First-principles data

[PBEsol] Zr2Si in I4/mcm, No. 140: cell volume V (12 atoms) = 225.9 Å³, volume per atom = 18.83 Å³
[HSE06] Ca2H3Br in P-3m1, No. 164: cell volume V (6 atoms) = 90.72 Å³